Simulation summary

PET-OMat-S (machine-learned potential) gives NaLaVO4 in P4/nmm (remark: not the ground state) a unit cell volume of 186.5 Å³ and a number of atoms in the cell of 14.

HSE gives monoclinic AlCu2GaS2Se2 in C2 a unit cell volume (16 atoms) of 325.8 Å³.

PET-OMAD-S (machine-learned potential) gives rock-salt RbH in Fm-3m a unit cell volume (Z = 4) of 208.9 Å³ and a volume per atom of 26.11 Å³.

r²SCAN predicts that CdSn4Te5 in I4/mmm has a unit cell volume of 628.5 Å³ and a number of formula units Z of 2.

r²SCAN predicts that monoclinic Hg2Pd3 in C2/m has a unit cell volume (10 atoms) of 169.6 Å³.

r²SCAN+D3(BJ) gives monoclinic SSi2Te3 in Cm a unit cell volume of 396.6 Å³ and a number of atoms in the cell of 12.

r²SCAN+rVV10 predicts that 1T-HfTe2 in P-3m1 has a unit cell volume (3 atoms) of 92.58 Å³ and a volume per atom of 30.86 Å³.

LAK predicts that trigonal CdMoO6Si in P312 has a unit cell volume of 103.6 Å³, a number of formula units Z of 1 and a volume per atom of 11.52 Å³.

r²SCAN+rVV10 predicts that tetragonal zinc tin antimonide in I-42d has a unit cell volume (Z = 4) of 498.2 Å³.

HSE gives tetragonal Mg2Sb2Sr in I4/mmm a unit cell volume (Z = 2) of 292.7 Å³.

vdW-DF2 gives monoclinic As2Hg3I2 in C2/m a unit cell volume of 527.6 Å³, a number of atoms in the cell of 14 and a volume per atom of 37.69 Å³.

DFT-LDA gives trigonal BInP2 in P3m1 a unit cell volume (Z = 1) of 69.65 Å³.

TM gives orthorhombic AlInN6Sc4 in Amm2 a unit cell volume (24 atoms) of 269.5 Å³.

r²SCAN gives rhombohedral CuPSnTe in R3m a unit cell volume (hexagonal axes) of 308.9 Å³ and a number of atoms in the cell of 12.

EAM (force field) gives orthorhombic Al6Ni5 in Immm a unit cell volume (Z = 2) of 269.4 Å³.

r²SCAN predicts that monoclinic Ni4Pd4W3 in C2/m has a unit cell volume (22 atoms) of 294.4 Å³ and a volume per atom of 13.38 Å³.